| crystal | space group | system | functional | remark | result |
|---|---|---|---|---|---|
| InAlMoO6 | P4_2nm | - | r2SCAN | - | ratio of bulk modulus to shear modulus 2.18; v_l 7.74 km s⁻¹; speed of sound (transverse waves) 4.13 km s⁻¹; v_m 4.61 km s⁻¹; T_Debye 620 K; κ_L,min 1.8 W m-1 K-1 |
| a-Al40O60 (at.%) | - | C_O, site-averaged | HSE06 | this method missed its lab check; a learned potential made the glass | vertical transition level (+2 → +1) relative to the valence band maximum 4.46 eV; vertical charge transition level below the CBM, charge +2 to +1 0.96 eV; vertical transition level (+1 → +2) relative to the valence band maximum 0.93 eV; vertical charge transition level below the CBM, charge +1 to +2 4.53 eV; vertical transition level (-1 → 0) relative to the valence band maximum 1.33 eV; vertical charge transition level below the CBM, charge -1 to 0 4.13 eV |